Nb3Hg2 (I4/mmm) / DFT-PBEsol / unit cell volume (10 atoms): 186.4 Å³
fct FePt / SCAN+rVV10 / unit cell volume (Z = 1): 26.80 Å³
IrCo3Si4 (R3) / rVV10 / unit cell volume (hexagonal axes, Z = 3): 282.8 Å³
Sc2HfTi6 (P6/mmm) / DFT (r2SCAN) / unit cell volume (9 atoms): 173.2 Å³
C14 WFe2 / DFT-PBE / unit cell volume: 146.9 Å³ / number of formula units Z: 4
NbWSe4 (P-6m2) / GFN1-xTB (tight binding) / unit cell volume: 110.0 Å³ / number of atoms in the cell: 6
BaZn4GeSi2 (P4/mmm) / HISS+SOC / unit cell volume: 155.3 Å³ / number of formula units Z: 1
Hf4Zr2N (C2/m) / DFT (r2SCAN) / unit cell volume: 280.1 Å³ / number of atoms in the cell: 14